Ge2BiSbSe5 (Cm) (-0.5% uniaxial strain along [100]) was studied in PBEsol, where its lowest zone-centre optic mode frequency (negative when imaginary) equals -44.55 cm-1.
Li1 Te2 V1 (P63/mmc, no. 194) was studied in BEEF-vdW (remark: doubtful: the result may have an error that comes from the set-up or the analysis), where its lowest zone-centre optic mode frequency (negative when imaginary) equals 35.65 cm-1.
Al1 N4 Sc1 Y2 (P2/m, no. 10) was studied in PET-OMAD-S (machine-learned potential), where its lowest zone-centre optic mode frequency (negative when imaginary) equals -42.37 cm-1.
Within PET-OMAD-S (machine-learned potential), Ta4GaB (P4/mcc) is found to have a lowest zone-centre optic mode frequency (negative when imaginary) of 70.65 cm-1.
Within r2SCAN, Au2 B1 (Pnnm, no. 58) (lattice fixed to that of Pt2B) is found to have a lowest zone-centre optic mode frequency (negative when imaginary) of -39.17 cm-1.
Within PET-MAD-S 1.6 (machine-learned potential), HfTaW (Imma) is found to have a lowest zone-centre optic mode frequency (negative when imaginary) of 107.9 cm-1.
Cd2 In1 K1 Se4 (I-42m, no. 121) (biaxially strained by +3% in the (001) plane) was studied in PBEsol (remark: doubtful: it relaxed to a cell whose proportions differ from the given one's by over 8%), where its lowest zone-centre optic mode frequency (negative when imaginary) equals 34.70 cm-1.
Within HSE06+D3, alpha-As2Te3 ((001)-plane biaxial strain: +2%, cell clamped out of plane) is found to have a lowest zone-centre optic mode frequency (negative when imaginary) of 35.61 cm-1.